DFT results

| compound | symmetry | functional | N(EF) [per eV per atom] |
|---|---|---|---|
| NbCoIr₂ | Amm2, no. 38 | DFT-r2SCAN | 0.41 |